DFT results

BiPO<sub>4</sub> [P2<sub>1</sub>/m], Zr<sub>Bi</sub> defect, at the defect's most favorable μ limit; r²SCAN with HSE06 band edges; formation energy with the Fermi level at midgap 0.71 eV
P<sub>2</sub>S<sub>7</sub> [P2<sub>1</sub>/c], Br<sub>S</sub> defect, lattice site 4e (0.45, 0.1, 0.62), growth environment where the defect forms most readily; r²SCAN+rVV10 with HSE06 band edges; formation energy with the Fermi level at midgap 1.60 eV